First-principles data

linear response in r2SCAN gives La₅Ru₂ (C2/c) a λ_ep of 0.87.
linear response in PBEsol predicts that MnP-type PdSi (Pnma) has a λ_ep of 0.33.
linear response in r2SCAN gives Zr₂Mo₂C₃ (C2/m) (spin-orbit: if heavy) a λ_ep of 0.50.
linear response in PBEsol gives Ba₆Pd₂Ag (P-31m) a λ_ep of 0.20.